DFT results

* Al2SbP (space group I-42d): r2SCAN+rVV10 vibrational free energy F<sub>vib</sub> at T = 50 K 46 meV per atom, vibrational free energy F<sub>vib</sub> at T = 100 K 44 meV per atom, vibrational free energy F<sub>vib</sub> at T = 200 K 30 meV per atom, vibrational free energy F<sub>vib</sub> at T = 298 K 7 meV per atom, vibrational free energy F<sub>vib</sub> at T = 600 K -103 meV per atom, vibrational free energy F<sub>vib</sub> at T = 1000 K -306 meV per atom
* LiMgPdSn-type AlCoFeTi: DFT (r2SCAN) vibrational free energy F<sub>vib</sub> at T = 50 K 52 meV per atom, vibrational free energy F<sub>vib</sub> at T = 100 K 51 meV per atom, vibrational free energy F<sub>vib</sub> at T = 200 K 43 meV per atom, vibrational free energy F<sub>vib</sub> at T = 298 K 26 meV per atom, vibrational free energy F<sub>vib</sub> at T = 600 K -66 meV per atom, vibrational free energy F<sub>vib</sub> at T = 1000 K -245 meV per atom